Computed values

KZn13 (Fm-3c, no. 226) by DFT-r2SCAN -> energy above hull 0.0 meV/atom, cohesive energy 1.53 eV/atom, states at Fermi level 0.12 per eV per atom, unenhanced Sommerfeld coefficient 4.1 mJ/(mol K²), density 6.59 g/cm³
La4PNSe2 (P2/m) by r²SCAN+rVV10 -> energy above hull 67 meV/atom, cohesive energy 5.80 eV/atom, states at Fermi level 0.37 per eV per atom, unenhanced Sommerfeld coefficient 6.96 mJ/(mol K²), density 6.19 g/cm³
La10Si17 (Imm2) by DFT-r2SCAN -> energy above hull 2 meV/atom, cohesive energy 5.14 eV/atom, states at Fermi level 0.33 per eV per atom, unenhanced Sommerfeld coefficient 21.1 mJ/(mol K²), density 4.92 g/cm³
Li2PdF6 (P42/mnm) by DFT-r2SCAN -> vibrational entropy (50 K) 11.7 J/(mol K), vibrational entropy (100 K) 44.1 J/(mol K), vibrational entropy (200 K) 120.6 J/(mol K), vibrational entropy (298 K) 185.4 J/(mol K), vibrational entropy (600 K) 324.0 J/(mol K), vibrational entropy (1000 K) 434.7 J/(mol K)
Ba2Au4InSn3 (P-4m2, no. 115) by DFT-r2SCAN -> energy above hull 0.0 meV/atom, cohesive energy 3.65 eV/atom, states at Fermi level 0.43 per eV per atom, unenhanced Sommerfeld coefficient 10.1 mJ/(mol K²), density 9.69 g/cm³, formation energy with spin-orbit coupling -0.663 eV/atom
amorphous Hf40Si34Al26 oxide by r²SCAN+rVV10 (remark: a learned potential made the glass) -> vibrational entropy at 300 K 2.01 k_B per atom, zero-point energy 85.9 meV/atom
FePt9In2 (P4/mmm, no. 123) by DFT-r2SCAN -> energy above hull 0.0 meV/atom, cohesive energy 5.44 eV/atom, states at Fermi level 0.65 per eV per atom, unenhanced Sommerfeld coefficient 18.2 mJ/(mol K²), density 18.01 g/cm³, formation energy with spin-orbit coupling -0.359 eV/atom
PaAs (Fm-3m) by DFT-r2SCAN -> energy above hull 0.0 meV/atom, cohesive energy 5.83 eV/atom, states at Fermi level 0.82 per eV per atom, unenhanced Sommerfeld coefficient 3.86 mJ/(mol K²), density 10.52 g/cm³, formation energy with spin-orbit coupling -1.238 eV/atom
Ag5In2 (Cccm, no. 66) by DFT-r2SCAN -> energy above hull 22 meV/atom, cohesive energy 2.77 eV/atom, states at Fermi level 0.31 per eV per atom, unenhanced Sommerfeld coefficient 5.04 mJ/(mol K²), density 9.52 g/cm³
Mg16PtZn12 (Cm, no. 8) by DFT-r2SCAN -> energy above hull 41 meV/atom, cohesive energy 1.90 eV/atom, states at Fermi level 0.28 per eV per atom, unenhanced Sommerfeld coefficient 19.4 mJ/(mol K²), density 4.41 g/cm³, formation energy with spin-orbit coupling -0.144 eV/atom
Ba3SrPt (C2/m) by r²SCAN+rVV10 -> energy above hull 0.0 meV/atom, cohesive energy 3.38 eV/atom, states at Fermi level 0.64 per eV per atom, unenhanced Sommerfeld coefficient 7.50 mJ/(mol K²), density 4.54 g/cm³, formation energy with spin-orbit coupling -0.409 eV/atom
AuPd (P-6m2, no. 187) by DFT-PBEsol -> entropy at 298.15 K 82.60 J/(mol K)
dilithium peroxide (Li2O2) (P4_2/mnm, no. 136), element: Li by harmonic phonons in HSE06 (as a correction to r²SCAN's) -> ratio of the lowest phonon gap's upper edge to its lower (1 if there is no gap) by HSE06 1.07, zero-point energy by HSE06 77.9 meV per atom, vibrational entropy at 298 K by HSE06 62.4 J/(mol K), harmonic heat capacity at 298 K by HSE06 70.8 J/(mol K), mean frequency of Li's vibrations by HSE06 438 cm⁻¹, mean force constant of Li by HSE06 89 N/m; vs experiment: Li2O2 (P63/mmc): standard entropy = 56.48 J/(mol K) (298 K), heat capacity = 70.6 J/(mol K) (298 K)
La4CoGa (C2/c, no. 15) by DFT-r2SCAN -> energy above hull 57 meV/atom, cohesive energy 4.10 eV/atom, states at Fermi level 0.90 per eV per atom, unenhanced Sommerfeld coefficient 12.72 mJ/(mol K²), density 6.45 g/cm³
Ba2GdInSe5 (Cmc2_1, no. 36) by r²SCAN+rVV10 -> vibrational entropy (50 K) 61.2 J/(mol K), vibrational entropy (100 K) 160.2 J/(mol K), vibrational entropy (200 K) 296.1 J/(mol K), vibrational entropy (298 K) 381.6 J/(mol K), vibrational entropy (600 K) 536.4 J/(mol K), vibrational entropy (1000 K) 649.8 J/(mol K)
ZrVRu2 (P4/mmm, no. 123) by PBEsol+DMFT -> electronic heat capacity coefficient γ 15.036 mJ/(mol K²)
Sc2SiTe (R-3m, no. 166) by r²SCAN+rVV10, harmonic -> ratio of the lowest phonon gap's upper edge to its lower (1 if there is no gap) by r2SCAN 1.08, zero-point energy by r2SCAN 35.5 meV per atom, vibrational entropy at 298 K by r2SCAN 121.6 J/(mol K)
RuSn (Pm-3m, no. 221) by PBEsol+DMFT -> electronic heat capacity coefficient γ 0.972 mJ/(mol K²)
CaSnI4 (C2/m, no. 12) by r²SCAN+rVV10 -> isochoric heat capacity (50 K) 94.2 J/(mol K), isochoric heat capacity (100 K) 129.0 J/(mol K), isochoric heat capacity (200 K) 143.4 J/(mol K), isochoric heat capacity (298 K) 147.0 J/(mol K), isochoric heat capacity (600 K) 148.8 J/(mol K), isochoric heat capacity (1000 K) 149.4 J/(mol K)
BeGaBO4 (I212121) by r²SCAN, quasi-harmonic to first order, at constant pressure, with the electrons' part, if any -> heat capacity at constant pressure at 300 K by r2SCAN 100.8 J/(mol K)
amorphous In50Hf27Si17Ge6 oxide by r²SCAN+rVV10 (remark: a learned potential made the glass) -> vibrational entropy at 300 K 2.43 k_B per atom, zero-point energy 71.2 meV/atom
La12Fe6Ga (Im-3, no. 204) by DFT-r2SCAN -> energy above hull 169 meV/atom, cohesive energy 4.02 eV/atom, states at Fermi level 0.99 per eV per atom, unenhanced Sommerfeld coefficient 44.1 mJ/(mol K²), density 6.40 g/cm³
MgNiRuGa (Pmmm, no. 47) by DFT-r2SCAN -> energy above hull 30 meV/atom, cohesive energy 4.15 eV/atom, states at Fermi level 0.35 per eV per atom, unenhanced Sommerfeld coefficient 3.32 mJ/(mol K²), density 7.91 g/cm³
LaFeAs2 (Pmma) by DFT-r2SCAN -> energy above hull 40 meV/atom, cohesive energy 4.52 eV/atom, states at Fermi level 0.34 per eV per atom, unenhanced Sommerfeld coefficient 3.24 mJ/(mol K²), density 6.76 g/cm³
Ba2YInSe5 (Cmc21) by r²SCAN+rVV10 -> vibrational entropy (50 K) 57.6 J/(mol K), vibrational entropy (100 K) 153.9 J/(mol K), vibrational entropy (200 K) 288.9 J/(mol K), vibrational entropy (298 K) 373.5 J/(mol K), vibrational entropy (600 K) 528.3 J/(mol K), vibrational entropy (1000 K) 642.6 J/(mol K)
K4MnS4 (P42/nmc) by r²SCAN+rVV10 -> energy above hull 57 meV/atom, cohesive energy 3.35 eV/atom, states at Fermi level 0.19 per eV per atom, unenhanced Sommerfeld coefficient 4.05 mJ/(mol K²), density 2.23 g/cm³
TlAg3VSe4 (P-43m, no. 215) by r²SCAN+rVV10 -> energy above hull 106 meV/atom, cohesive energy 3.40 eV/atom, states at Fermi level 0.19 per eV per atom, unenhanced Sommerfeld coefficient 4.05 mJ/(mol K²), density 5.93 g/cm³, formation energy with spin-orbit coupling -0.318 eV/atom
W3RhB3 (Cmcm) by DFT-r2SCAN -> energy above hull 11 meV/atom, cohesive energy 7.20 eV/atom, states at Fermi level 0.44 per eV per atom, unenhanced Sommerfeld coefficient 7.21 mJ/(mol K²), density 14.93 g/cm³, formation energy with spin-orbit coupling -0.341 eV/atom
D022 NbPd3 (I4/mmm) by DFT-r2SCAN -> energy above hull 0.0 meV/atom, cohesive energy 5.12 eV/atom, states at Fermi level 0.46 per eV per atom, unenhanced Sommerfeld coefficient 4.32 mJ/(mol K²), density 11.21 g/cm³
Na2PdH4 (I4/mmm, no. 139) by a learned potential, harmonic, at constant volume, without any electrons' part, on a structure that the potential relaxed and DFT didn't -> harmonic heat capacity at 298 K by a learned potential 101.5 J/(mol K)
NaLiAu2Ge2 (Imm2, no. 44) by r²SCAN, harmonic -> ratio of the lowest phonon gap's upper edge to its lower (1 if there is no gap) by r2SCAN 1.33, zero-point energy by r2SCAN 25.7 meV per atom, vibrational entropy at 298 K by r2SCAN 237.0 J/(mol K)
Ti2Ta4C3S3 (C2/c, no. 15) by DFT-r2SCAN -> energy above hull 51 meV/atom, cohesive energy 7.14 eV/atom, states at Fermi level 0.30 per eV per atom, unenhanced Sommerfeld coefficient 8.5 mJ/(mol K²), density 9.93 g/cm³, formation energy with spin-orbit coupling -1.063 eV/atom